formula, symmetry, functional, result
Sr4CdInSi2, Pmm2, PET-OMAD-S (machine-learned potential), unit cell volume 245.1 Å³; number of atoms in the cell 8
TiIrCoGe, I-4m2, PET-OMat-S (machine-learned potential), conventional cell volume (Z = 2) 108.8 Å³; volume per atom 13.60 Å³
cubic sodium lanthanum tin oxide NaLaSn2O6, No. 225, PBEsol, conventional cell volume 539.5 Å³; number of atoms in the cell 40; volume per atom 13.49 Å³
SrLiBiTe3, P21/m, HSE06, unit cell volume 394.8 Å³; number of formula units Z 2
trigonal bismuth selenide Bi2Se, No. 164, r2SCAN+rVV10, volume of the conventional unit cell 285.5 Å³; number of atoms in the cell 9; volume per atom 31.72 Å³
trigonal titanium tin selenide TiSn2Se6, No. 164, PBE+D3(BJ), unit cell volume 215.1 Å³; number of formula units Z 1
monoclinic La5Si2O12, No. 12, HSE06, volume of the conventional unit cell (38 atoms) 541.8 Å³
rhombohedral titanium indium nitride Ti2In2N, No. 166, r2SCAN, "cell volume V (hexagonal axes, Z = 3) 246.6 Å³"
half-Heusler HfPtSn, -, r2SCAN+rVV10, unit cell volume 252.8 Å³; number of atoms in the cell 12; volume per atom 21.07 Å³
Cs2B12Cl12, R-3, r2SCAN, "unit cell volume (hexagonal axes, Z = 6) 3669 Å³"
Sr3Ti2SnO9, P-3m1, rigid-ion Morse (force field), volume of the conventional unit cell (Z = 1) 187.7 Å³
ThRu2P2, I4/mmm, r2SCAN, volume of the unit cell 169.8 Å³; number of atoms in the cell 10